{"formula": "Sr2Pt3Zn4Sn", "sg": "P-4m2", "xc": "DFT-r2SCAN", "reflectance at 450 nm [%]": 56, "reflectance at 550 nm [%]": 62, "reflectance at 633 nm [%]": 61, "reflectance at 650 nm [%]": 60}
{"formula": "Zr3Ru", "sg": "Immm", "xc": "DFT-r2SCAN", "reflectance at 450 nm [%]": 54, "reflectance at 550 nm [%]": 57, "reflectance at 633 nm [%]": 59, "reflectance at 650 nm [%]": 59}
{"formula": "In2GaSn3", "sg": "C2/m", "xc": "DFT-r2SCAN", "reflectance at 450 nm [%]": 90, "reflectance at 550 nm [%]": 90, "reflectance at 633 nm [%]": 90, "reflectance at 650 nm [%]": 90}
{"formula": "Pd2CuZn3", "sg": "P4/mmm", "xc": "DFT-r2SCAN", "reflectance at 450 nm [%]": 51, "reflectance at 550 nm [%]": 66, "reflectance at 633 nm [%]": 77, "reflectance at 650 nm [%]": 79}
{"formula": "Cu3MgNi4O12", "sg": "Im-3", "xc": "r2SCAN+U", "reflectance at 450 nm [%]": 35, "reflectance at 550 nm [%]": 29, "reflectance at 633 nm [%]": 34, "reflectance at 650 nm [%]": 35}
{"formula": "Zr4PdZn3", "sg": "P4/mmm", "xc": "DFT-r2SCAN", "reflectance at 450 nm [%]": 49, "reflectance at 550 nm [%]": 57, "reflectance at 633 nm [%]": 55, "reflectance at 650 nm [%]": 55}
{"formula": "Pd5Pt2Cu", "sg": "I4/mmm", "xc": "DFT-r2SCAN", "reflectance at 450 nm [%]": 67, "reflectance at 550 nm [%]": 72, "reflectance at 633 nm [%]": 76, "reflectance at 650 nm [%]": 77}
{"formula": "NiRhZn4", "sg": "C2/m", "xc": "DFT-r2SCAN", "reflectance at 450 nm [%]": 44, "reflectance at 550 nm [%]": 55, "reflectance at 633 nm [%]": 59, "reflectance at 650 nm [%]": 60}
{"formula": "Mo3Rh3Pt2", "sg": "Pmmm", "xc": "DFT-r2SCAN", "reflectance at 450 nm [%]": 68, "reflectance at 550 nm [%]": 69, "reflectance at 633 nm [%]": 69, "reflectance at 650 nm [%]": 69}
{"formula": "TaSi", "sg": "Immm", "xc": "DFT-r2SCAN", "reflectance at 450 nm [%]": 48, "reflectance at 550 nm [%]": 50, "reflectance at 633 nm [%]": 53, "reflectance at 650 nm [%]": 53}
{"formula": "Y6SnSb2Te3", "sg": "C2/m", "xc": "r2SCAN+rVV10", "reflectance at 450 nm [%]": 34, "reflectance at 550 nm [%]": 34, "reflectance at 633 nm [%]": 33, "reflectance at 650 nm [%]": 33}
{"formula": "Y2AlSiC", "sg": "P2_1/m", "xc": "DFT-r2SCAN", "reflectance at 450 nm [%]": 44, "reflectance at 550 nm [%]": 43, "reflectance at 633 nm [%]": 45, "reflectance at 650 nm [%]": 46}
{"formula": "Ca2Pd6Sn", "sg": "P-3m1", "xc": "DFT-r2SCAN", "reflectance at 450 nm [%]": 52, "reflectance at 550 nm [%]": 53, "reflectance at 633 nm [%]": 59, "reflectance at 650 nm [%]": 59}
{"formula": "CuAl2", "sg": "I4/mmm", "xc": "DFT-r2SCAN", "reflectance at 450 nm [%]": 76, "reflectance at 550 nm [%]": 74, "reflectance at 633 nm [%]": 83, "reflectance at 650 nm [%]": 84}
{"formula": "Mg2ZnSn", "sg": "P4/mmm", "xc": "DFT-r2SCAN", "reflectance at 450 nm [%]": 80, "reflectance at 550 nm [%]": 78, "reflectance at 633 nm [%]": 68, "reflectance at 650 nm [%]": 67}
{"formula": "ZrAgZn2", "sg": "Cmcm", "xc": "DFT-r2SCAN", "reflectance at 450 nm [%]": 53, "reflectance at 550 nm [%]": 55, "reflectance at 633 nm [%]": 55, "reflectance at 650 nm [%]": 55}
{"formula": "Y3PdPt2Sn3", "sg": "P-62m", "xc": "DFT-r2SCAN", "reflectance at 450 nm [%]": 45, "reflectance at 550 nm [%]": 51, "reflectance at 633 nm [%]": 57, "reflectance at 650 nm [%]": 57}
{"formula": "Pt3RhTe8", "sg": "R-3m", "xc": "r2SCAN+rVV10", "reflectance at 450 nm [%]": 47, "reflectance at 550 nm [%]": 50, "reflectance at 633 nm [%]": 48, "reflectance at 650 nm [%]": 47}
{"formula": "Ba2AuZn3Sn4", "sg": "P-4m2", "xc": "DFT-r2SCAN", "reflectance at 450 nm [%]": 56, "reflectance at 550 nm [%]": 55, "reflectance at 633 nm [%]": 52, "reflectance at 650 nm [%]": 52}
{"formula": "LiCo5S8", "sg": "F-43m", "xc": "DFT-r2SCAN", "reflectance at 450 nm [%]": 40, "reflectance at 550 nm [%]": 37, "reflectance at 633 nm [%]": 36, "reflectance at 650 nm [%]": 36}
{"formula": "Ti2Al4C5", "sg": "R-3m", "xc": "DFT-r2SCAN", "reflectance at 450 nm [%]": 26, "reflectance at 550 nm [%]": 31, "reflectance at 633 nm [%]": 43, "reflectance at 650 nm [%]": 44}
{"formula": "Y6Ni2Ir", "sg": "Immm", "xc": "DFT-r2SCAN", "reflectance at 450 nm [%]": 51, "reflectance at 550 nm [%]": 55, "reflectance at 633 nm [%]": 55, "reflectance at 650 nm [%]": 55}
{"formula": "CaY2Zn4Si4", "sg": "Immm", "xc": "DFT-r2SCAN", "reflectance at 450 nm [%]": 47, "reflectance at 550 nm [%]": 49, "reflectance at 633 nm [%]": 49, "reflectance at 650 nm [%]": 49}
{"formula": "Ca2Au3Ga", "sg": "Fmmm", "xc": "DFT-r2SCAN", "reflectance at 450 nm [%]": 57, "reflectance at 550 nm [%]": 55, "reflectance at 633 nm [%]": 59, "reflectance at 650 nm [%]": 63}
{"formula": "MgRh6Bi4", "sg": "P-6m2", "xc": "DFT-r2SCAN", "reflectance at 450 nm [%]": 50, "reflectance at 550 nm [%]": 51, "reflectance at 633 nm [%]": 50, "reflectance at 650 nm [%]": 50}
{"formula": "Co3IrTe8", "sg": "C2/m", "xc": "r2SCAN+rVV10", "reflectance at 450 nm [%]": 51, "reflectance at 550 nm [%]": 53, "reflectance at 633 nm [%]": 51, "reflectance at 650 nm [%]": 50}
{"formula": "LaNiSiH", "sg": "P4/nmm", "xc": "DFT-r2SCAN", "reflectance at 450 nm [%]": 38, "reflectance at 550 nm [%]": 45, "reflectance at 633 nm [%]": 47, "reflectance at 650 nm [%]": 44}
{"formula": "Y2PtGa2", "sg": "C2/m", "xc": "DFT-r2SCAN", "reflectance at 450 nm [%]": 41, "reflectance at 550 nm [%]": 45, "reflectance at 633 nm [%]": 55, "reflectance at 650 nm [%]": 56}
{"formula": "MgScHfS4", "sg": "Imma", "xc": "DFT-r2SCAN", "reflectance at 450 nm [%]": 20, "reflectance at 550 nm [%]": 15, "reflectance at 633 nm [%]": 11, "reflectance at 650 nm [%]": 11}
{"formula": "BaOs2Si2", "sg": "Fddd", "xc": "DFT-r2SCAN", "reflectance at 450 nm [%]": 44, "reflectance at 550 nm [%]": 41, "reflectance at 633 nm [%]": 39, "reflectance at 650 nm [%]": 38}
{"formula": "Ba2AgTe4", "sg": "P-4m2", "xc": "r2SCAN+rVV10", "reflectance at 450 nm [%]": 18, "reflectance at 550 nm [%]": 12, "reflectance at 633 nm [%]": 58, "reflectance at 650 nm [%]": 61}
{"formula": "Zr2As", "sg": "I4/mmm", "xc": "DFT-r2SCAN", "reflectance at 450 nm [%]": 47, "reflectance at 550 nm [%]": 53, "reflectance at 633 nm [%]": 59, "reflectance at 650 nm [%]": 60}